Simulation summary

| Compound | Space group | System | Theory | Average isomer shift relative to Ru metal [mm/s] |
|---|---|---|---|---|
| Nb2Ru5SiB2 | No. 127 | 99Ru Mössbauer spectroscopy | DFT-r2SCAN | -0.20 |
| ScNb3Ru4 | No. 47 | 99Ru Mössbauer spectroscopy | DFT-r2SCAN | 0.00 |
| Ba4Ru2WO12 | No. 160 | 99Ru Mössbauer spectroscopy | DFT-r2SCAN | -0.01 |
| Ti4NbRu3 | No. 47 | 99Ru Mössbauer spectroscopy | DFT-r2SCAN | 0.04 |
| CrMn2Ru3 | No. 15 | 99Ru Mössbauer spectroscopy | DFT-r2SCAN | 0.01 |